First-principles data

PET-OMAD-S (machine-learned potential) predicts that AsNbPTa (Imm2) has a volume of the unit cell of 130.4 Å³ and a number of formula units Z of 2. optPBE-vdW gives Ba3Ti2S6 (I4/mmm) a unit cell volume of 572.2 Å³ and a number of formula units Z of 2. r²SCAN+U predicts that Co3F15Sc2 (Pmm2) has a volume of the conventional unit cell (Z = 1) of 305.4 Å³. HSE03 gives Ti5NbCN5 (P3m1) a conventional cell volume (12 atoms) of 115.6 Å³ and a volume per atom of 9.633 Å³. PET-MAD-S 1.6 (machine-learned potential) gives Lu4N2S2Se (C2/m) a cell volume of 364.8 Å³ and a number of atoms in the cell of 18. PBEsol gives Ti2C (P-3m1) a conventional cell volume of 38.84 Å³ and a number of atoms in the cell of 3. r2SCAN predicts that GaLa2Rh2 (C2/c) has a volume of the unit cell of 440.6 Å³ and a number of formula units Z of 4. BEEF-vdW gives antifluorite Na2Se a volume of the conventional unit cell of 324.6 Å³, a number of formula units Z of 4 and a volume per atom of 27.05 Å³.